First-principles data

La5AgZn4 [P4/mmm] | r2SCAN | 3d-projected electron count per Zn site in the occupied bands 9.9 | occupied Zn 3d band center relative to the Fermi level -7.15 eV
Ca$_2$Rh$_4$SbAs$_3$ [No. 115] | r2SCAN | 4s-projected electron count per As site in the occupied bands 1.7 | occupied As 4s band center relative to the Fermi level -12.01 eV | 4p-projected electron count per As site in the occupied bands 3.7 | occupied As 4p band center relative to the Fermi level -4.39 eV
trigonal LaSc$_3$(BO$_3$)$_4$ | r2SCAN | 2p-projected electron count per B site in the occupied bands 1.0 | occupied B 2p band centre relative to the VBM -4.50 eV | 2p-projected electron count per O site in the occupied bands 4.9 | occupied O 2p band centre relative to the VBM -2.82 eV
Hf$_2$Ir$_5$GaB$_2$ [No. 127] | r2SCAN | 4p-projected electron count per Ga site in the occupied bands 2.4 | occupied Ga 4p band center relative to the Fermi level -4.74 eV | 2p-projected electron count per B site in the occupied bands 2.6 | occupied B 2p band center relative to the Fermi level -5.75 eV
Cu$_3$Pt$_3$Te$_8$ [No. 166] | r²SCAN+rVV10 | 5p-projected electron count per Te site in the occupied bands 4.3 | occupied Te 5p band center relative to the Fermi level -3.69 eV
Ca$_2$Ru$_2$Zn [No. 71] | r2SCAN | 4d-projected electron count per Ru site in the occupied bands 7.8 | occupied Ru 4d band center relative to the Fermi level -2.00 eV | 3d-projected electron count per Zn site in the occupied bands 10 | occupied Zn 3d band center relative to the Fermi level -7.20 eV
Cm$_2$BrCl$_5$ [No. 6] | r²SCAN+rVV10 | Cm 6d PDOS per atom integrated over occupied states 1.7 | Cm 5f PDOS per atom integrated over occupied states 7.1 | centroid of the occupied Cm 5f PDOS (VBM set to zero) -1.61 eV | 4p-projected electron count per Br site in the occupied bands 5.3 | occupied Br 4p band centre relative to the VBM -1.14 eV | 3p-projected electron count per Cl site in the occupied bands 5.4
ZrTi2Ge [Cmcm] | r2SCAN | 4p-projected electron count per Ge site in the occupied bands 3.2 | occupied Ge 4p band center relative to the Fermi level -2.67 eV
Na$_3$Li$_2$RuO$_6$ [No. 12] | r2SCAN | 4d-projected electron count per Ru site in the occupied bands 5.3 | occupied Ru 4d band center relative to the Fermi level -5.56 eV | 2p-projected electron count per O site in the occupied bands 5.0 | occupied O 2p band center relative to the Fermi level -2.53 eV
MnAu2Cl8 [C2/c] | r²SCAN+U+rVV10 | 3d-projected electron count per Mn site in the occupied bands 5.2 | occupied Mn 3d band centre relative to the VBM -2.70 eV | 5d-projected electron count per Au site in the occupied bands 9.0 | occupied Au 5d band centre relative to the VBM -3.99 eV | 3p-projected electron count per Cl site in the occupied bands 5.4 | occupied Cl 3p band centre relative to the VBM -2.27 eV
ordered AgSe$_{0.5}$S$_{1.5}$ [No. 9] | r2SCAN | 4d-projected electron count per Ag site in the occupied bands 9.8 | occupied Ag 4d band centre relative to the VBM -3.12 eV | 4p-projected electron count per Se site in the occupied bands 3.5 | 3p-projected electron count per S site in the occupied bands 4.6 | occupied S 3p band centre relative to the VBM -3.03 eV
Sr$_2$Pt$_3$GeSi$_4$ [No. 115] | r2SCAN | 5d-projected electron count per Pt site in the occupied bands 9.0 | occupied Pt 5d band center relative to the Fermi level -4.11 eV | 4s-projected electron count per Ge site in the occupied bands 1.5 | occupied Ge 4s band center relative to the Fermi level -8.48 eV | 4p-projected electron count per Ge site in the occupied bands 2.8 | occupied Ge 4p band center relative to the Fermi level -4.34 eV
Sc$_2$NiAs [No. 38] | r2SCAN | 4p-projected electron count per As site in the occupied bands 4.1 | occupied As 4p band center relative to the Fermi level -3.99 eV
Hf2Ru5AlB2 [P4/mbm] | r2SCAN | 5d-projected electron count per Hf site in the occupied bands 2.8 | occupied Hf 5d band center relative to the Fermi level -2.70 eV | 4d-projected electron count per Ru site in the occupied bands 7.3 | occupied Ru 4d band center relative to the Fermi level -2.52 eV | 3p-projected electron count per Al site in the occupied bands 2.2 | occupied Al 3p band center relative to the Fermi level -3.09 eV
ordered Mg$_{0.5}$Zn$_{4.5}$Ag [No. 191] | r2SCAN | 4d-projected electron count per Ag site in the occupied bands 9.8 | occupied Ag 4d band center relative to the Fermi level -5.72 eV | 3d-projected electron count per Zn site in the occupied bands 10 | occupied Zn 3d band center relative to the Fermi level -7.75 eV
USnCl$_6$ [No. 163] | r²SCAN+U | 3p-projected electron count per Cl site in the occupied bands 5.3 | occupied Cl 3p band centre relative to the VBM -2.79 eV